DFT results

crystal, symmetry, functional, polycrystalline shear modulus in the Voigt-Reuss-Hill approximation [GPa], E_VRH [GPa], Poisson's ratio νH in the Hill approximation, longitudinal sound speed in the polycrystalline material [km/s], polycrystalline transverse sound velocity [km/s], θD from the mean sound velocity [K]
Ni7AuAl4, Pm, MACE-MPA-0 (machine-learned potential), 59.37, 159.2, 0.340, 5.493, 2.703, 392.6